Computed values

MoPd2 (space group R-3m, rhombohedral) by GGA-PBEsol -> cell volume per atom 15 Å^3/atom
Rb2KTcO4 (space group I-4, tetragonal), at 7.5 GPa by PET-OMat-S (machine-learned potential) -> cell volume per atom 18 Å^3/atom
CsNaRuBr6 (space group C2) by r²SCAN+rVV10 -> cell volume per atom 37 Å^3/atom
MgGa6Al5 (space group C2/m, monoclinic) by r²SCAN -> cell volume per atom 17 Å^3/atom
Ag2PtMoTe6 (space group P-1) by r²SCAN+rVV10 -> cell volume per atom 27 Å^3/atom
CaMnRhAsP (space group Imm2, orthorhombic) by r²SCAN+rVV10 -> cell volume per atom 16 Å^3/atom
BiNbSbSe6 (space group P-1, triclinic) by r²SCAN -> cell volume per atom 27 Å^3/atom
Ba6NiRh (space group R-3, rhombohedral) by r²SCAN -> cell volume per atom 47 Å^3/atom
Na2InCl5 (space group Cmcm) by r²SCAN+rVV10 -> cell volume per atom 28 Å^3/atom
CaZnOS (space group P6_3mc, hexagonal), +1.5% uniaxial strain along [11-20] by DFT-LDA -> cell volume per atom 16 Å^3/atom
W2N (space group P63/mmc), +1.6% biaxial strain in the (0001) plane by BLYP -> cell volume per atom 13 Å^3/atom
K3RbPd2H4 (space group Amm2, orthorhombic) by MACE-MPA-0 (machine-learned potential) -> cell volume per atom 22 Å^3/atom
Pb6HfO8 (space group Fm-3m, cubic) by HSE -> cell volume per atom 18 Å^3/atom
Ti2Rh9Ir (space group P4/mmm, tetragonal) by r²SCAN -> cell volume per atom 14 Å^3/atom
Y4TeSe3 (space group P6_3/mmc, hexagonal) by r²SCAN+rVV10 -> cell volume per atom 25 Å^3/atom
LaPdAuIn2 (space group P4/nmm, tetragonal) by r²SCAN -> cell volume per atom 24 Å^3/atom